Calculations on Rb2MnFeCl6 [Immm] with r²SCAN+U+rVV10 shifted to the HSE06 gap yield a RI at 589 nm (along a) of 1.83, a b-axis refractive index at 589 nm of 1.82 and a refractive index for 589 nm light polarised parallel to the c-axis of 1.81.
Calculations on Ba2ZrS4 [P2_1/m] with r²SCAN+rVV10 shifted to the HSE06 gap yield a b-axis refractive index at 589 nm of 2.32, a n (λ = 589 nm, E at 9° to c) of 2.33 and a refractive index at 589 nm nearly parallel to a* of 2.36.
Calculations on Mg4VN4 [P-1] with r²SCAN shifted to the HSE06 gap yield a refractive index for 589 nm light polarised at an angle of 40° to the a-axis of 1.71, a refractive index at 589 nm for light polarized at 17° to b of 1.94 and a n (λ = 589 nm, E at 27° to c) of 2.20.
With r²SCAN+rVV10 shifted to the HSE06 gap, we obtain for C16H24Cl4CuN2 [C2] a n (λ = 589 nm, E at 25° to c) of 1.67, a b-axis refractive index at 589 nm of 1.71 and a refractive index for 589 nm light polarised at an angle of 19° to the a-axis of 1.74.
With r²SCAN+U shifted to the HSE06 gap, we obtain for LiFe(SeO4)Cl [P2_1/m] a refractive index for 589 nm light polarised parallel to the c-axis of 1.80, a b-axis refractive index at 589 nm of 1.82 and a RI at 589 nm (along a) of 1.87.
Calculations on Cs3Ge2Br4Cl3 [Imm2] with r²SCAN+rVV10 shifted to the HSE06 gap yield a RI at 589 nm (along a) of 2.38, a b-axis refractive index at 589 nm of 2.20 and a refractive index for 589 nm light polarised parallel to the c-axis of 2.51.
Calculations on C23H13Cl2NO [P-1] with r²SCAN+rVV10 shifted to the HSE06 gap yield a refractive index at 589 nm for light polarized at 34° to b of 1.64, a refractive index for 589 nm light polarised at an angle of 10° to the a-axis of 2.31 and a n (λ = 589 nm, E at 37° to c) of 4.05.
With r²SCAN+rVV10 shifted to the HSE06 gap, we obtain for BaAcPSe [R3m] an ordinary refractive index at 589 nm of 3.00 and a refractive index for 589 nm light polarised parallel to the c-axis of 3.02.